Calculated properties

crystal & method & remark & result \\
\hline
Fm-3m MgS(100) deposited on P42/mnm SnO2(100) & r²SCAN+rVV10 with HSE06 band edges & - & valence offset (film less substrate) 2.74 eV; conduction offset (film less substrate) 3.72 eV \\
P4mm BaTiO3(110) deposited on R3m Sb2TeSe2(0001) & r²SCAN+rVV10 with HSE06 band edges & - & valence offset (film less substrate) -1.90 eV \\
I-42m Cu2HgGeS4(001) on F-43m GaP(100) & r²SCAN+rVV10 with HSE06 band edges & - & valence offset (film less substrate) -0.977 eV; conduction offset (film less substrate) -2.11 eV \\
Fm-3m PbS(111) deposited on P63mc CdS(0001)A & r²SCAN+rVV10 & this method missed its lab check & valence offset (film less substrate) 1.49 eV; conduction offset (film less substrate) 0.14 eV \\
P-3m1 La2O2Se(0001) deposited on R-3m RbTmO2(0001) & r²SCAN+rVV10 with HSE06 band edges & 4f levels left out & valence offset (film less substrate) -2.12 eV; conduction offset (film less substrate) -3.97 eV \\
Pna21 CdP2(100) deposited on F-43m GaAs(110) & r²SCAN+rVV10 with HSE06 band edges & - & valence offset (film less substrate) -0.625 eV; conduction offset (film less substrate) 0.187 eV \\
Pnma LaRhO3(100) deposited on Cmc21 Bi2SiO5(110) & r²SCAN+rVV10 with HSE06 band edges & - & valence offset (film less substrate) 1.35 eV \\
R-3c AlF3(10-14) deposited on Fm-3m Tl2PtCl6(110) & r²SCAN+rVV10 with HSE06 band edges & - & valence offset (film less substrate) -4.79 eV; conduction offset (film less substrate) 3.40 eV \\
R-3c Fe2O3(01-12) deposited on P63/mmc MoS2(0001) & r²SCAN+rVV10 with HSE06 band edges & - & valence offset (film less substrate) -0.99 eV; conduction offset (film less substrate) 1.01 eV \\
R-3c Al2O3(01-12) deposited on Cmc21 Al4CO4(110) & r²SCAN+rVV10 with HSE06 band edges & - & valence offset (film less substrate) -0.453 eV; conduction offset (film less substrate) 2.53 eV \\
P21 HfZrO4(10-2) [ferroelectric hafnia (210)] deposited on P3121 GeO2(10-10) & r²SCAN+rVV10 with HSE06 band edges & - & valence offset (film less substrate) 0.668 eV; conduction offset (film less substrate) 0.956 eV \\
Pnma SrSnO3(001) deposited on F-43m CdTe(110) & r²SCAN+rVV10 with HSE06 band edges & - & valence offset (film less substrate) -2.51 eV; conduction offset (film less substrate) -0.22 eV \\
Fm-3m RbH(110) deposited on P213 ZrOS(110), coincidence cell 2 & r²SCAN+rVV10 with HSE06 band edges & - & valence offset (film less substrate) -0.103 eV; conduction offset (film less substrate) 0.317 eV \\
Fm-3m HgF2(100) deposited on I4/mmm SnF4(001) & r²SCAN+rVV10 with HSE06 band edges & - & valence offset (film less substrate) 2.33 eV; conduction offset (film less substrate) -0.726 eV \\
R-3m BaGeF6(10-10) deposited on I-42m Zr3GeO8(001) & r²SCAN+rVV10 with HSE06 band edges & - & valence offset (film less substrate) -2.52 eV; conduction offset (film less substrate) 0.32 eV \\
P-3m1 HfS2(0001) deposited on Fm-3m PbSe(100) & r²SCAN+rVV10 with HSE06 band edges & - & valence offset (film less substrate) -1.69 eV \\